DFT results

r2SCAN gives orthorhombic BeZnSe2 (space group Pmn2_1, orthorhombic) (at 300 K) a median MFP of heat-carrying phonons of 140 nm, a median vg (heat carriers) of 2.4 km/s and a median phonon scattering time for heat-carrying modes of 51 ps. r2SCAN+rVV10 gives monoclinic Ti2CrS6 (space group C2/m, monoclinic) (at 600 K) a median MFP of heat-carrying phonons of 24 nm, a median vg (heat carriers) of 3.5 km/s and a median phonon scattering time for heat-carrying modes of 6.0 ps. r2SCAN+rVV10 predicts that stibnite Sb2S3 (space group Pnma) (at 300 K) has a median MFP of heat-carrying phonons of 14 nm, a median vg (heat carriers) of 1.8 km/s and a median phonon scattering time for heat-carrying modes of 8.6 ps. r2SCAN predicts that tetragonal Pd21Ge8 (space group I4_1/a, tetragonal) (at 300 K) has a median MFP of heat-carrying phonons of 5.0 nm, a median vg (heat carriers) of 1.6 km/s and a median phonon scattering time for heat-carrying modes of 3.2 ps. r2SCAN gives trigonal IrRuSrO6 (space group P312, trigonal) (at 300 K) a median MFP of heat-carrying phonons of 24 nm, a median vg (heat carriers) of 2.3 km/s and a median phonon scattering time for heat-carrying modes of 11 ps. r2SCAN+U gives orthorhombic DyNiSO7H3 (space group Pnma, orthorhombic) (at 300 K) a median MFP of heat-carrying phonons of 13 nm, a median vg (heat carriers) of 2.7 km/s and a median phonon scattering time for heat-carrying modes of 4.6 ps. r2SCAN predicts that tetragonal SrGe2P2 (space group P4_2mc, tetragonal) (at 300 K) has a median MFP of heat-carrying phonons of 34 nm, a median vg (heat carriers) of 2.9 km/s and a median phonon scattering time for heat-carrying modes of 8.9 ps. r2SCAN predicts that trigonal Eu2H3Cl (space group P-3m1, trigonal) (at 300 K) has a median MFP of heat-carrying phonons of 12 nm, a median vg (heat carriers) of 1.7 km/s and a median phonon scattering time for heat-carrying modes of 7.4 ps.